Simulation summary

Calculations on AgCrMo2O8 (space group P-3m1) with r2SCAN + SOC yield an orbital moment of Cr with magnetisation in the [−0.01 −0.02 1] direction of -0.037 μB and a mL(Cr) with spins along the a direction of -0.032 μB. Calculations on Rb2MnO3 (space group Cmcm) with r2SCAN + SOC yield a mL(Mn) with spins along the a direction of -0.021 μB. With r2SCAN + SOC, we obtain for LaCo3SiB (space group P6/mmm) a μ_orb of Co (spins ∥ c) of 0.004 μB. Calculations on CoNiPt2 (space group P4/mmm) with r2SCAN + SOC yield a μ_orb of Co (spins ∥ c) of 0.110 μB. Calculations on ordered Hf0.5Zr0.5Fe (space group P4/mmm) with r2SCAN + SOC yield a μ_orb of Fe (spins ∥ c) of 0.017 μB. Calculations on CrRhPt (space group I4mm) with r2SCAN + SOC yield a Cr orbital magnetic moment (spin quantization axis along [1 −1 0]) of 0.047 μB, a Pt orbital magnetic moment (spin quantization axis along [1 −1 0]) of 0.001 μB, a Cr orbital magnetic moment (spin quantization axis along [110]) of 0.044 μB and a Pt orbital magnetic moment (spin quantization axis along [110]) of 0.020 μB. With r2SCAN + SOC, we obtain for TiV2Fe3 (space group P4/mmm) a μ_orb of V (spins ∥ c) of -0.024 μB and a mL(V) with spins along the a direction of -0.025 μB. With r2SCAN + SOC, we obtain for TaMnCo (space group Imma) a Ta orbital moment for magnetization along the b axis of -0.036 μB and a Co orbital moment for magnetization along the b axis of 0.108 μB. With r2SCAN + SOC, we obtain for CrIr2Zn2 (space group I4/mmm) a μ_orb of Cr (spins ∥ c) of 0.056 μB and a Cr orbital magnetic moment (spin quantization axis along [110]) of 0.046 μB. With r2SCAN + SOC, we obtain for CrBr2 (space group C2/m) an orbital moment of Cr with magnetisation in the [1 0.13 −0.87] direction of -0.003 μB. With r2SCAN + SOC, we obtain for TiMnCo2 (space group P4/mmm) a μ_orb of Ti (spins ∥ c) of -0.014 μB, a μ_orb of Co (spins ∥ c) of 0.039 μB and a mL(Co) with spins along the a direction of 0.040 μB. With r2SCAN + SOC, we obtain for Ni2RhZn (space group I4/mmm) a μ_orb of Ni (spins ∥ c) of 0.039 μB and a mL(Ni) with spins along the a direction of 0.028 μB. Calculations on Li3RhO4 (space group C2/m) with r2SCAN + SOC yield an orbital moment of Rh with magnetisation in the [1 0 −0.97] direction of 0.035 μB and a Rh orbital moment for magnetization along the b axis of 0.041 μB. With r2SCAN + SOC, we obtain for CaSc3Fe (space group Pm-3m) a mL(Fe) with spins along the a direction of 0.023 μB. Calculations on HfNb3Fe8 (space group P3m1) with r2SCAN + SOC yield a μ_orb of Hf (spins ∥ c) of -0.019 μB. With r2SCAN + SOC, we obtain for Ni4PtIn (space group F-43m) a mL(Ni) with spins along the a direction of 0.024 μB and a mL(Pt) with spins along the a direction of 0.035 μB.